Computed values

| Compound | Space group | Method | Mean Zn Bader volume [Å^3] | Mean C Bader volume [Å^3] | Mean O Bader volume [Å^3] | Mean N Bader volume [Å^3] | Mean H Bader volume [Å^3] |
|---|---|---|---|---|---|---|---|
| C3H5N5O3Zn | No. 9 | r²SCAN+rVV10 | 11.6 | 4.2 | 16.5 | 13.5 | 2.8 |